formula  space group  lab value  functional  remark  result
monoclinic K₄Cu₂Te₂S  C2/c  -  DFT-r2SCAN  -  crystallographic density D_x 3.01 g/cm³; E_hull (compound itself excluded from the hull) 48 meV/atom; atomisation energy per atom 2.97 eV/atom
glassy Al₀.₅₂Ta₀.₃₅Si₀.₀₈Ti₀.₀₅Ox  -  -  a learned potential  -  dens. 4.765 g/cm³; number density 74.258 atoms/nm³; mean cation coordination number 4.792
monoclinic RuRhInSb₄  P2₁/c  -  r2SCAN+rVV10  -  crystallographic density D_x 8.42 g/cm³; E_hull (compound itself excluded from the hull) 41 meV/atom; atomisation energy per atom 4.09 eV/atom; density of states at the Fermi level 0.14 per eV per atom
tetragonal Pt₄Ag₃Sn  I4/mmm  -  DFT-r2SCAN  -  crystallographic density D_x 15.42 g/cm³; mean nearest-neighbour (NN) spacing 2.807 angstrom; cell parameter a 4.138 angstrom; lattice parameter c 15.38 angstrom; mean distance d_avg of the 12 nearest atoms from the Ag site 2.865 angstrom
Y4CO3  P2/c  -  DFT-r2SCAN  -  crystallographic density D_x 5.95 g/cm³; E_hull (compound itself excluded from the hull) 41 meV/atom; atomisation energy per atom 6.64 eV/atom; density of states at the Fermi level 0.25 per eV per atom
orthorhombic ordered Cd₀.₇₅Mg₀.₂₅O  Pmmm  -  DFT-HSE06  -  crystallographic density D_x 7.167 g/cm³; mean nearest-neighbour (NN) spacing 2.256 angstrom; cell parameter a 3.242 angstrom; unit cell dimension b 4.627 angstrom; lattice parameter c 6.572 angstrom; mean distance d_avg of the 6 nearest atoms from the Cd site 2.338 angstrom
tetragonal Li₄IrO₄  I4/m  -  DFT-r2SCAN  -  crystallographic density D_x 5.03 g/cm³; E_hull (compound itself excluded from the hull) 24 meV/atom; atomisation energy per atom 4.44 eV/atom
tetragonal ScB₄  P4/mbm  -  DFT-r2SCAN  -  crystallographic density D_x 3.12 g/cm³; E_hull (compound itself excluded from the hull) 24 meV/atom; atomisation energy per atom 6.29 eV/atom; density of states at the Fermi level 0.11 per eV per atom
glassy Si₀.₆₁Y₀.₃₉Ox  -  -  r2SCAN+rVV10  a learned potential made the glass  dens. 3.539 g/cm³; E 78.317 GPa; mean cation coordination number 4.935; avg. bond length 1.968 angstrom; per-atom formation energy -3.313 eV/atom
La5Al12  Immm  -  DFT-r2SCAN  -  crystallographic density D_x 4.11 g/cm³; atomisation energy per atom 4.19 eV/atom; density of states at the Fermi level 0.451 per eV per atom
cubic strontium nickel tungstate  -  Sr2NiWO6 (tetragonal double perovskite, I4/m): density = 6.97 g/cm³ (powder, nanostructure, 292 K, X-ray density, nanocrystalline, 49 nm crystallites, XRD Rietveld refinement)  r2SCAN+U  -  crystallographic density D_x 6.92 g/cm³
rhombohedral InGaSe₃  R3m  -  r2SCAN+rVV10  -  crystallographic density D_x 5.50 g/cm³; atomisation energy per atom 3.43 eV/atom
tetragonal CoTiTaO₆  P4₂nm  -  r2SCAN+U  -  crystallographic density D_x 6.86 g/cm³; formation energy with SOC -2.633 eV/atom
glassy Ge–Te–Se (6 at.% Ge, 20 at.% Te and 74 at.% Se)  -  -  r2SCAN+rVV10  a learned potential made the glass  mass density ρ_m 4.63 g/cm³
triclinic Ba₄PdPt₃Si₄  P1  -  DFT-r2SCAN  -  crystallographic density D_x 7.25 g/cm³; E_hull (compound itself excluded from the hull) 68 meV/atom; atomisation energy per atom 4.94 eV/atom; density of states at the Fermi level 0.36 per eV per atom
orthorhombic Rb₂AgVSe₄  Fddd  -  r2SCAN+rVV10  -  crystallographic density D_x 4.43 g/cm³; E_hull (compound itself excluded from the hull) -28 meV/atom; atomisation energy per atom 3.57 eV/atom